With r2SCAN, we obtain for Cs2K2RuO4 (space group No. 12) a Bader partial charge averaged over Cs sites of 0.81 e, a Bader partial charge averaged over K sites of 0.82 e, a Bader partial charge averaged over Ru sites of 1.40 e and a Bader partial charge averaged over O sites of -1.17 e.
Calculations on ordered Rb0.75Li0.25TlBr2 (space group No. 12) with r2SCAN+rVV10 yield a Bader partial charge averaged over Rb sites of 0.82 e, a Bader partial charge averaged over Li sites of 0.94 e, a Bader partial charge averaged over Tl sites of 0.67 e and a Bader partial charge averaged over Br sites of -0.76 e.
With r2SCAN, we obtain for Ba2LaIrO6 (space group No. 84) a Bader partial charge averaged over Ba sites of 1.58 e, a Bader partial charge averaged over La sites of 2.06 e, a Bader partial charge averaged over Ir sites of 2.07 e and a Bader partial charge averaged over O sites of -1.22 e.
With r2SCAN+rVV10, we obtain for Sr2Ca2Sb2O (space group No. 139) a Bader partial charge averaged over Sr sites of 1.42 e, a Bader partial charge averaged over Ca sites of 1.41 e, a Bader partial charge averaged over Sb sites of -2.06 e and a Bader partial charge averaged over O sites of -1.55 e.
With r2SCAN+U, we obtain for MgMnTi(PO4)3 (space group No. 9) a Bader partial charge averaged over Mg sites of 1.80 e, a Bader partial charge averaged over Mn sites of 1.98 e, a Bader partial charge averaged over Ti sites of 2.48 e, a Bader partial charge averaged over P sites of 3.91 e and a Bader partial charge averaged over O sites of -1.50 e.
With r2SCAN, we obtain for stoiberite (Cu5V2O10) a Bader partial charge averaged over Cu sites of 1.22 e, a Bader partial charge averaged over V sites of 2.26 e and a Bader partial charge averaged over O sites of -1.06 e.
Calculations on Ca2Au4Ga3Sb (space group P-4m2) with r2SCAN yield a Bader partial charge averaged over Ca sites of 1.48 e, a Bader partial charge averaged over Au sites of -1.02 e, a Bader partial charge averaged over Ga sites of 0.36 e and a Bader partial charge averaged over Sb sites of 0.06 e.
With r2SCAN+rVV10, we obtain for RaSr5Te6 (space group No. 12) a Bader partial charge averaged over Ra sites of 1.42 e, a Bader partial charge averaged over Sr sites of 1.49 e and a Bader partial charge averaged over Te sites of -1.48 e.
With r2SCAN+rVV10, we obtain for B1 KBr a Bader partial charge averaged over K sites of 0.84 e and a Bader partial charge averaged over Br sites of -0.84 e.
With r2SCAN+U, we obtain for SmCrO4 (space group No. 98) a Bader partial charge averaged over Sm sites of 2.28 e, a Bader partial charge averaged over Cr sites of 2.11 e and a Bader partial charge averaged over O sites of -1.10 e.
With r2SCAN+U, we obtain for CaMnSiO4 (space group No. 63) a Bader partial charge averaged over Ca sites of 1.62 e, a Bader partial charge averaged over Mn sites of 1.50 e, a Bader partial charge averaged over Si sites of 3.30 e and a Bader partial charge averaged over O sites of -1.60 e.
Calculations on Sr2Pt4As2P (space group No. 119) with r2SCAN yield a Bader partial charge averaged over Sr sites of 1.44 e, a Bader partial charge averaged over Pt sites of -0.59 e, a Bader partial charge averaged over As sites of -0.15 e and a Bader partial charge averaged over P sites of -0.24 e.
Calculations on Y3MgIr3Zn2 (space group Amm2) with r2SCAN yield a Bader partial charge averaged over Y sites of 1.68 e, a Bader partial charge averaged over Mg sites of 1.50 e, a Bader partial charge averaged over Ir sites of -2.20 e and a Bader partial charge averaged over Zn sites of 0.02 e.
With r2SCAN+rVV10, we obtain for BaSrIrSi (space group No. 160) a Bader partial charge averaged over Ba sites of 0.94 e, a Bader partial charge averaged over Sr sites of 0.80 e, a Bader partial charge averaged over Ir sites of -2.02 e and a Bader partial charge averaged over Si sites of 0.28 e.
With r2SCAN+U, we obtain for BiNi2SnO6 (space group No. 146) a Bader partial charge averaged over Bi sites of 2.19 e, a Bader partial charge averaged over Ni sites of 1.32 e, a Bader partial charge averaged over Sn sites of 2.52 e and a Bader partial charge averaged over O sites of -1.23 e.
Calculations on Sr6Pd3Ag (space group No. 11) with r2SCAN yield a Bader partial charge averaged over Sr sites of 1.15 e, a Bader partial charge averaged over Pd sites of -1.82 e and a Bader partial charge averaged over Ag sites of -1.46 e.
With r2SCAN+rVV10, we obtain for FeAlSb6 (space group No. 12) a Bader partial charge averaged over Fe sites of 0.03 e, a Bader partial charge averaged over Al sites of 1.67 e and a Bader partial charge averaged over Sb sites of -0.28 e.
Calculations on C3H14FInN2O6P2 (space group No. 2) with r2SCAN+rVV10 yield a Bader partial charge averaged over N sites of -1.17 e, a Bader partial charge averaged over H sites of 0.16 e, a Bader partial charge averaged over In sites of 2.14 e, a Bader partial charge averaged over C sites of 0.19 e, a Bader partial charge averaged over P sites of 3.67 e and a Bader partial charge averaged over O sites of -1.53 e.
Calculations on Pd12Bi3Te (space group No. 123) with r2SCAN yield a Bader partial charge averaged over Pd sites of -0.18 e, a Bader partial charge averaged over Bi sites of 0.68 e and a Bader partial charge averaged over Te sites of 0.16 e.
Calculations on NpBr4 (space group No. 12) with r2SCAN+rVV10 yield a Bader partial charge averaged over Np sites of 2.13 e and a Bader partial charge averaged over Br sites of -0.53 e.
With r2SCAN, we obtain for W2Co3Rh3 (space group P-6m2) a Bader partial charge averaged over W sites of 0.91 e, a Bader partial charge averaged over Co sites of -0.04 e and a Bader partial charge averaged over Rh sites of -0.57 e.
With r2SCAN, we obtain for Hf3Mn2Rh (space group No. 123) a Bader partial charge averaged over Hf sites of 1.28 e, a Bader partial charge averaged over Mn sites of -1.15 e and a Bader partial charge averaged over Rh sites of -1.54 e.
With r2SCAN+rVV10, we obtain for Rb2HgPoS (space group No. 11) a Bader partial charge averaged over Rb sites of 0.79 e, a Bader partial charge averaged over Hg sites of 0.08 e, a Bader partial charge averaged over Po sites of -0.61 e and a Bader partial charge averaged over S sites of -1.06 e.
Calculations on monazite-type PuPO4 with r2SCAN+U yield a Bader partial charge averaged over Pu sites of 2.29 e, a Bader partial charge averaged over P sites of 3.87 e and a Bader partial charge averaged over O sites of -1.54 e.